{"formula": "AlCrO₂(OH)₂", "sg": "Pm", "xc": "r2SCAN+U, with HSE06's ε∞", "maximum zone-center phonon frequency with LO-TO splitting [cm-1]": 2811}
{"formula": "trirutile-type NiTa₂O₆", "xc": "r2SCAN+U, with HSE06's ε∞", "maximum zone-center phonon frequency with LO-TO splitting [cm-1]": 886}
{"formula": "Mg₂NiWO₆", "sg": "R3", "xc": "r2SCAN+U+rVV10, with HSE06's ε∞", "maximum zone-center phonon frequency with LO-TO splitting [cm-1]": 835, "total width of the hyperbolic bands [cm-1]": 279}